Computed values

Task: estimate the DFT (PBEsol) result for 2H-SiC (P63mc).
Answer: C33 546.0 GPa, C44 150.1 GPa, ν_VRH 0.175, calculated Vickers hardness (empirical relation) 27.89 GPa, longitudinal wave speed cL in a polycrystal 12.07 km/s and vt (polycrystal) 7.573 km/s
Experiment gives SiC (6-layer polytype, P63mc) a Vickers hardness of 23.5 GPa (ceramic, hot pressed 2100 C with 0.83 wt% Al additive, mostly 6H). Experiment gives SiC (phase not stated) a longitudinal speed of sound of 12200 m/s (ceramic, ultrasonic pulse-echo) and a transverse speed of sound of 7.27 km/s. Experiment gives SiC (α, P63mc) a Poisson's ratio of 0.19 (ceramic).

Q: What does DFT (PBEsol) give for Al2 Cu1 Ir1 (P4/mmm)?
A: The C33 is 217.1 GPa, the C44 is 118.2 GPa, the Drude ħω_p (rms average over x, y and z) is 5.620 eV, the unscreened plasma energy in the basal plane is 5.086 eV, the c-axis unscreened plasma energy is 6.559 eV and the ρ × λ (directional average) is 12.72 10⁻¹⁶ Ω m².

Q: What does DFT (PBEsol) give for AlBAs2 (R3m) (-0.8% biaxial strain in the (0001) plane)?
A: The C33 is 234.9 GPa, the C44 is 51.02 GPa, the E_strained − E_unstrained is 1.458 meV/atom, the average in-plane normal stress (+ tensile, − compressive) is -1.590 GPa, the ν_VRH is 0.235 and the longitudinal wave speed cL in a polycrystal is 6.377 km/s.

Task: estimate the r2SCAN meta-GGA result for As1 I1 La1 Na1 (P4/mmm).
Answer: C33 71.92 GPa, ν_VRH 0.252, longitudinal wave speed cL in a polycrystal 4.022 km/s, vt (polycrystal) 2.315 km/s and Debye temperature from elastic constants 242.6 K